ZnIrTaO6 (P42nm) by DFT-r2SCAN -> me* 4.10 m_0
trigonal ZnSnSSe (#156), ultrathin sheet, 3 monolayers by GLLB-SC (remark: doubtful: the cells may differ in a second way, such as a distortion that only some of them made, so their differences needn't come from the stated change) -> me* 0.49 m_0
rhombohedral PdNi3Mg3O8 (#166) by r2SCAN+U -> me* 0.94 m_0
rhombohedral Al4Ac3LaO12 (#166) by DFT-r2SCAN -> me* 0.56 m_0
hexagonal ZrSe2 (#186), ultrathin sheet, 3 monolayers by DFT (LDA) -> me* 0.36 m_0
rhombohedral TiP2S6 (#146) by r2SCAN+D3(BJ) -> me* 1.60 m_0
Rb2PmPuO6 (Fm-3m) by DFT-r2SCAN -> me* 11.00 m_0
Ba2BiNbO6 (C2/m) by r2SCAN+D3(BJ) -> me* 0.53 m_0
triclinic C14H4S12 (#2), (010) biaxial strain, ε = +1.2% by r2SCAN+D3(BJ) -> me* 2.54 m_0
rhombohedral LuNaPo2 (#166) by r2SCAN+rVV10 -> me* 0.45 m_0
triclinic Te2O2I7Br (#1) by sX-LDA -> me* 0.45 m_0
triclinic UPbLi2Br8 (#2) by r2SCAN+U -> me* 30.00 m_0